Computed values

| formula | space group | method | minimum matching area on Si(111) within 2% lattice mismatch [Å²] | misfit strain for the best simple lattice match to Si(111) [%] |
|---|---|---|---|---|
| InFe₃ | Pmmn | r²SCAN | 116 | 8.8 |